Simulation summary

* ZnMgSe₂ (Cm, monoclinic): GGA-PBEsol ε(0) 9